PET-OMat-S (machine-learned potential) predicts that yttrium nickel carbide (YNiC2) (Amm2) has an atomic volume of 12.2 A^3/atom.